Q: What does r2SCAN+rVV10 shifted to the HSE06 gap give for wurtzite MgSe (P63mc)?
A: The onset of direct absorption at 1 per μm is 3.75 eV, the calculated onset above band gap is 0.06 eV, the onset of direct absorption at 10 per μm is 4.87 eV, the direct absorption at 589 nm is 0.00 per μm and the efficiency of an ideal solar cell 0.5 μm thick by direct absorption is 0.4 %.

Q: What does r2SCAN+U+rVV10 shifted to the HSE06 gap give for FeSb2F8 (P-1)?
A: The onset of direct absorption at 1 per μm is 5.54 eV, the calculated onset above band gap is 1.62 eV, the onset of direct absorption at 10 per μm is 5.62 eV, the direct absorption at 589 nm is 0.00 per μm and the efficiency of an ideal solar cell 0.5 μm thick by direct absorption is 0.0 %.

Task: estimate the r2SCAN+rVV10 shifted to the HSE06 gap result for ordered Sr0.75Ca0.25Se (P4/mmm).
Answer: onset of direct absorption at 1 per μm 3.63 eV, calculated onset above band gap 0.61 eV, onset of direct absorption at 10 per μm 3.82 eV, direct absorption at 589 nm 0.00 per μm and efficiency of an ideal solar cell 0.5 μm thick by direct absorption 0.8 %

Task: estimate the r2SCAN+rVV10 shifted to the HSE06 gap result for LaTbNBr3 (C2/m) (remark: 4f levels left out).
Answer: onset of direct absorption at 1 per μm 3.49 eV, calculated onset above band gap 0.71 eV, onset of direct absorption at 10 per μm 4.08 eV, direct absorption at 589 nm 0.00 per μm and efficiency of an ideal solar cell 0.5 μm thick by direct absorption 1.0 %

Task: estimate the r2SCAN shifted to the HSE06 gap result for La4MgSi3O13 (P63).
Answer: onset of direct absorption at 1 per μm 6.64 eV, calculated onset above band gap 0.30 eV, onset of direct absorption at 10 per μm 6.81 eV, direct absorption at 589 nm 0.00 per μm and efficiency of an ideal solar cell 0.5 μm thick by direct absorption 0.0 %

Q: What does r2SCAN+U+rVV10 shifted to the HSE06 gap give for Na3Li3MnBr8 (R-3m)?
A: The onset of direct absorption at 1 per μm is 5.58 eV, the calculated onset above band gap is 0.61 eV, the onset of direct absorption at 10 per μm is 5.88 eV, the direct absorption at 589 nm is 0.00 per μm and the efficiency of an ideal solar cell 0.5 μm thick by direct absorption is 0.0 %.

Q: What does r2SCAN+rVV10 shifted to the HSE06 gap give for Cs2Li2TiSe4 (C222)?
A: The onset of direct absorption at 1 per μm is 3.17 eV, the calculated onset above band gap is 0.32 eV, the onset of direct absorption at 10 per μm is 3.45 eV, the direct absorption at 589 nm is 0.00 per μm and the efficiency of an ideal solar cell 0.5 μm thick by direct absorption is 2.9 %.

Q: What does r2SCAN+rVV10 shifted to the HSE06 gap give for K2SiSeS2 (C2/m)?
A: The onset of direct absorption at 1 per μm is 4.10 eV, the calculated onset above band gap is 0.75 eV, the onset of direct absorption at 10 per μm is 4.63 eV, the direct absorption at 589 nm is 0.00 per μm and the efficiency of an ideal solar cell 0.5 μm thick by direct absorption is 0.1 %.

Task: estimate the r2SCAN+U shifted to the HSE06 gap result for KFeCrF6 (C2/c).
Answer: onset of direct absorption at 1 per μm 4.31 eV, calculated onset above band gap 0.76 eV, onset of direct absorption at 10 per μm 7.86 eV, direct absorption at 589 nm 0.00 per μm and efficiency of an ideal solar cell 0.5 μm thick by direct absorption 0.0 %

Q: What does r2SCAN+rVV10 shifted to the HSE06 gap give for CdInBr2F (P21/m)?
A: The onset of direct absorption at 1 per μm is 3.49 eV, the calculated onset above band gap is 0.36 eV, the onset of direct absorption at 10 per μm is 3.91 eV, the direct absorption at 589 nm is 0.00 per μm and the efficiency of an ideal solar cell 0.5 μm thick by direct absorption is 1.1 %.

Q: What does r2SCAN+rVV10 shifted to the HSE06 gap give for NpH2F4 (P2/m)?
A: The onset of direct absorption at 1 per μm is 3.81 eV, the calculated onset above band gap is 0.29 eV, the onset of direct absorption at 10 per μm is 4.11 eV, the direct absorption at 589 nm is 0.00 per μm and the efficiency of an ideal solar cell 0.5 μm thick by direct absorption is 0.4 %.

Q: What does r2SCAN+rVV10 shifted to the HSE06 gap give for C20H34N4O18U2 (P-1)?
A: The onset of direct absorption at 1 per μm is 3.30 eV, the calculated onset above band gap is 0.25 eV, the onset of direct absorption at 10 per μm is 4.54 eV, the direct absorption at 589 nm is 0.00 per μm and the efficiency of an ideal solar cell 0.5 μm thick by direct absorption is 1.3 %.